With r²SCAN, we obtain for Ti3Rh4In (Pmma, No. 51) a states at the Fermi level of 0.82 per eV per atom.

With r²SCAN, we obtain for MnNi5 (P-62m, No. 189) a states at the Fermi level of 0.93 per eV per atom.

Calculations on Ag3In3Ga8 (Immm, No. 71) with r²SCAN yield a states at the Fermi level of 0.33 per eV per atom.

With r²SCAN, we obtain for Y2Ir3Ge (R-3m) a states at the Fermi level of 0.59 per eV per atom.

With r²SCAN, we obtain for Y6PtS5 (C2/m, No. 12) a states at the Fermi level of 0.27 per eV per atom.

With r²SCAN, we obtain for CaGdNi2Al4 (Amm2) a states at the Fermi level of 0.48 per eV per atom.

With r²SCAN, we obtain for Sc2HfAl6 (P6/mmm, No. 191) a states at the Fermi level of 0.30 per eV per atom.

With r²SCAN, we obtain for Sr2Ni4Ga3Ge (P-4m2, No. 115) a states at the Fermi level of 0.58 per eV per atom.

Calculations on Nb3Cu2N (P4132, No. 213) with r²SCAN yield a states at the Fermi level of 0.73 per eV per atom.

Calculations on Sr2Ni3ZnAs4 (P-4m2, No. 115) with r²SCAN yield a states at the Fermi level of 0.36 per eV per atom.

Calculations on HfAu5 (Cmmm, No. 65) with r²SCAN yield a states at the Fermi level of 0.41 per eV per atom.

With r²SCAN, we obtain for Fe4RuIr3 (I4/mmm, No. 139) a states at the Fermi level of 0.30 per eV per atom.

Calculations on MgIr3B (P-62m) with r²SCAN yield a states at the Fermi level of 0.55 per eV per atom.

Calculations on Li2Sr3Tl (P-3m1) with r²SCAN yield a states at the Fermi level of 0.72 per eV per atom.

With r²SCAN, we obtain for Zr11Sb18 (I-42d, No. 122) a states at the Fermi level of 0.30 per eV per atom.

With r²SCAN, we obtain for Zr4GeC2Bi (P-6m2, No. 187) a states at the Fermi level of 0.45 per eV per atom.

With r²SCAN, we obtain for Ba2Ag5In5 (Amm2, No. 38) a states at the Fermi level of 0.39 per eV per atom.

Calculations on CrTaSe5 (P21/m, No. 11) with r²SCAN+rVV10 yield a states at the Fermi level of 0.19 per eV per atom.

Calculations on Ba2Pd4In3Bi (P-4m2, No. 115) with r²SCAN yield a states at the Fermi level of 0.42 per eV per atom.

Calculations on Hf2FeIr2CuGa2 (P-4m2) with r²SCAN yield a states at the Fermi level of 0.50 per eV per atom.

With r²SCAN, we obtain for Ta5Mo2 (C2/m) a states at the Fermi level of 0.87 per eV per atom.

Calculations on HfRhZn3 (P21/m, No. 11) with r²SCAN yield a states at the Fermi level of 0.24 per eV per atom.

Calculations on AlHf4N3 (P63/mmc, No. 194) with r²SCAN yield a states at the Fermi level of 0.23 per eV per atom.

Calculations on Y4SiAsSe2 (P2/m) with r²SCAN yield a states at the Fermi level of 0.22 per eV per atom.